Simulation summary

## SnPb2STe2 (P-3m1)
revTPSS results
remark: doubtful: it includes the strain energy of another functional's geometry
formation energy: -0.41 eV/atom

## Fe2PdPt (P4/mmm)
DFT (r2SCAN) results
formation energy: -0.24 eV/atom

## intermetallic Ir2Al9 (P2_1/c)
DFT (r2SCAN) results
formation energy: -0.55 eV/atom

## intermetallic La2Ag4Zn3 (Fmmm)
DFT (r2SCAN) results
formation energy: -0.29 eV/atom

## yttrium nickel antimonide (YNiSb) (P6_3/mmc)
mBEEF results
formation energy: -0.95 eV/atom

## Li3VSiO4(CO3) (P21/m)
r2SCAN+U results
formation energy: -2.42 eV/atom

## cesium calcium plutonium oxide (Cs2CaPu3O12) (P-1)
DFT (r2SCAN) results
formation energy: -2.58 eV/atom

## intermetallic Co2GaAl (P4/mmm)
DFT-PBEsol results
formation energy: -0.49 eV/atom